Formula & Symmetry & measured & Functional & Remark & Formation energy [eV/atom] \\
\hline
Mg4La4CdAg3In4 & P-43m & - & r2SCAN+SOC & - & -0.42 \\
ZnTl2Cl2 & I4/mmm & - & PET-MAD-S 1.6 (machine-learned potential) & - & -0.65 \\
ordered Y2Se1.5S1.5 & Pmc21 & - & rev-vdW-DF2 & doubtful: it includes the strain energy of another functional's geometry & -2.10 \\
vanadium(II) oxide & I-4m2 & VO (face-centred cubic, Fm-3m): formation enthalpy = -431.8 kJ/mol, or -2.238 eV/atom (298 K) & RPA@r2SCAN & - & -1.69 \\